Formula  Space group  Method  Result
Sc3Mg2Cu3  Immm  r²SCAN  electrons per atom (filled shells, Sc 3d) 2.0; band centre from the Fermi level (filled shells, Sc 3d) -1.78 eV; electrons per atom (filled shells, Cu 3d) 9.7; band centre from the Fermi level (filled shells, Cu 3d) -3.34 eV
hexagonal CaZrB4  P6/mmm  r²SCAN  electrons per atom (filled shells, Zr 4d) 2.8; band centre from the Fermi level (filled shells, Zr 4d) -3.34 eV; electrons per atom (filled shells, B 2p) 2.6; band centre from the Fermi level (filled shells, B 2p) -3.52 eV
monoclinic KRe2O4F7  P2/c  r2SCAN+rVV10  electrons per atom (filled shells, K 3p) 6.0; band centre from the valence band top (filled shells, K 3p) -9.48 eV; electrons per atom (filled shells, Re 5d) 3.7; band centre from the valence band top (filled shells, Re 5d) -4.65 eV; electrons per atom (filled shells, O 2p) 4.5; band centre from the valence band top (filled shells, O 2p) -1.97 eV
cubic Sc3BSb  Pm-3m  r²SCAN  electrons per atom (filled shells, Sb 5p) 4.0; band centre from the Fermi level (filled shells, Sb 5p) -3.55 eV
orthorhombic Y7Pd2Se2  Imm2  r²SCAN  electrons per atom (filled shells, Y 4d) 2.0; band centre from the Fermi level (filled shells, Y 4d) -1.85 eV; electrons per atom (filled shells, Pd 4d) 9.2; band centre from the Fermi level (filled shells, Pd 4d) -3.62 eV; electrons per atom (filled shells, Se 4p) 4.7; band centre from the Fermi level (filled shells, Se 4p) -4.72 eV
LaGaSe3  C2/m  r2SCAN+rVV10  electrons per atom (filled shells, La 5d) 1.7; electrons per atom (filled shells, La 4f) 0.2; band centre from the valence band top (filled shells, La 4f) -1.44 eV; electrons per atom (filled shells, Ga 4s) 1.0; band centre from the valence band top (filled shells, Ga 4s) -7.31 eV; electrons per atom (filled shells, Ga 4p) 1.7
La3YCu2  Pmc21  r²SCAN  electrons per atom (filled shells, La 5d) 2.5; band centre from the Fermi level (filled shells, La 5d) -1.42 eV; electrons per atom (filled shells, La 4f) 0.1; band centre from the Fermi level (filled shells, La 4f) -1.18 eV; electrons per atom (filled shells, Y 4d) 1.9; band centre from the Fermi level (filled shells, Y 4d) -1.27 eV
triclinic C4H4Mn3O10P2  P-1  r2SCAN+U+rVV10  electrons per atom (filled shells, Mn 3d) 5.2; band centre from the valence band top (filled shells, Mn 3d) -2.28 eV; electrons per atom (filled shells, H 1s) 0.6; band centre from the valence band top (filled shells, H 1s) -5.84 eV; electrons per atom (filled shells, C 2p) 2.5; band centre from the valence band top (filled shells, C 2p) -5.91 eV
tetragonal CuAl2  I4/mmm  r²SCAN  electrons per atom (filled shells, Cu 3d) 9.7; band centre from the Fermi level (filled shells, Cu 3d) -4.02 eV; electrons per atom (filled shells, Al 3p) 2.3; band centre from the Fermi level (filled shells, Al 3p) -4.52 eV
monoclinic Pd3Au8  C2/m  r²SCAN  electrons per atom (filled shells, Pd 4d) 9.5; band centre from the Fermi level (filled shells, Pd 4d) -2.14 eV; electrons per atom (filled shells, Au 5d) 9.7; band centre from the Fermi level (filled shells, Au 5d) -4.15 eV
C14H12N2O4Pb  P-1  r2SCAN+rVV10  electrons per atom (filled shells, Pb 6p) 1.0; band centre from the valence band top (filled shells, Pb 6p) -3.58 eV; electrons per atom (filled shells, C 2p) 2.7; band centre from the valence band top (filled shells, C 2p) -5.20 eV; electrons per atom (filled shells, O 2p) 4.7; band centre from the valence band top (filled shells, O 2p) -3.82 eV
tetragonal La2ZnSb4  P-4m2  r2SCAN+rVV10  electrons per atom (filled shells, La 5d) 2.2; electrons per atom (filled shells, La 4f) 0.2; band centre from the Fermi level (filled shells, La 4f) -1.34 eV; electrons per atom (filled shells, Zn 3d) 9.9; band centre from the Fermi level (filled shells, Zn 3d) -7.58 eV; electrons per atom (filled shells, Sb 5s) 1.6
cubic CrFeRuGe  F-43m  r²SCAN  electrons per atom (filled shells, Cr 3d) 5.0; band centre from the Fermi level (filled shells, Cr 3d) -2.32 eV; electrons per atom (filled shells, Fe 3d) 7.0; band centre from the Fermi level (filled shells, Fe 3d) -1.91 eV; electrons per atom (filled shells, Ru 4d) 7.5; band centre from the Fermi level (filled shells, Ru 4d) -3.27 eV
monoclinic BaPt3Ge2  C2/m  r²SCAN  electrons per atom (filled shells, Ba 5p) 6.0; band centre from the Fermi level (filled shells, Ba 5p) -13.63 eV; electrons per atom (filled shells, Pt 5d) 9.1; band centre from the Fermi level (filled shells, Pt 5d) -3.55 eV; electrons per atom (filled shells, Ge 4s) 1.5; band centre from the Fermi level (filled shells, Ge 4s) -9.34 eV
hexagonal Rb6ReP4  P6_3mc  r2SCAN+rVV10  electrons per atom (filled shells, Rb 4p) 6.0; band centre from the Fermi level (filled shells, Rb 4p) -12.89 eV; electrons per atom (filled shells, Re 5d) 5.8; band centre from the Fermi level (filled shells, Re 5d) -3.88 eV; electrons per atom (filled shells, P 3p) 4.2; band centre from the Fermi level (filled shells, P 3p) -2.61 eV
rhombohedral Y3MgSc3Se8  R-3m  r²SCAN  electrons per atom (filled shells, Y 4d) 2.1; electrons per atom (filled shells, Sc 3d) 1.8; band centre from the Fermi level (filled shells, Sc 3d) -3.43 eV; electrons per atom (filled shells, Se 4p) 4.8; band centre from the Fermi level (filled shells, Se 4p) -4.66 eV
SrEu2SbBr3  P4/mmm  r2SCAN+rVV10  electrons per atom (filled shells, Sb 5p) 4.3; band centre from the Fermi level (filled shells, Sb 5p) -2.19 eV; electrons per atom (filled shells, Br 4p) 5.5; band centre from the Fermi level (filled shells, Br 4p) -5.10 eV
tetragonal CaLa2In2  P4/mbm  r²SCAN  electrons per atom (filled shells, In 5p) 2.5; band centre from the Fermi level (filled shells, In 5p) -1.01 eV
hexagonal Ba2Au2BiSb  P-6m2  r2SCAN+rVV10  electrons per atom (filled shells, Bi 6p) 4.4; band centre from the Fermi level (filled shells, Bi 6p) -2.65 eV; electrons per atom (filled shells, Sb 5s) 1.8; band centre from the Fermi level (filled shells, Sb 5s) -9.70 eV; electrons per atom (filled shells, Sb 5p) 4.4; band centre from the Fermi level (filled shells, Sb 5p) -2.78 eV
tetragonal Sc2TiInN  P4/mmm  r²SCAN  electrons per atom (filled shells, Sc 3d) 1.8; band centre from the Fermi level (filled shells, Sc 3d) -2.33 eV; electrons per atom (filled shells, Ti 3d) 2.7; band centre from the Fermi level (filled shells, Ti 3d) -1.86 eV; electrons per atom (filled shells, In 5s) 1.2; band centre from the Fermi level (filled shells, In 5s) -6.45 eV
triclinic C30H20Co2N6O8  P-1  r2SCAN+rVV10  electrons per atom (filled shells, N 2p) 3.3; band centre from the valence band top (filled shells, N 2p) -5.91 eV; electrons per atom (filled shells, H 1s) 0.7; band centre from the valence band top (filled shells, H 1s) -6.92 eV
CuSeO3  C2/m  r2SCAN+U+rVV10  electrons per atom (filled shells, Cu 3d) 9.2; band centre from the valence band top (filled shells, Cu 3d) -3.55 eV; electrons per atom (filled shells, Se 4p) 2.1; band centre from the valence band top (filled shells, Se 4p) -5.21 eV; electrons per atom (filled shells, O 2p) 5.0; band centre from the valence band top (filled shells, O 2p) -3.31 eV
double perovskite Sr2CuOsO6  -  r2SCAN+U  electrons per atom (filled shells, Cu 3d) 9.2; band centre from the Fermi level (filled shells, Cu 3d) -4.26 eV; electrons per atom (filled shells, Os 5d) 5.1; band centre from the Fermi level (filled shells, Os 5d) -5.50 eV; electrons per atom (filled shells, O 2p) 5.1; band centre from the Fermi level (filled shells, O 2p) -3.72 eV
cubic BaPt4In  F-43m  r²SCAN  electrons per atom (filled shells, In 5p) 1.7; band centre from the Fermi level (filled shells, In 5p) -3.76 eV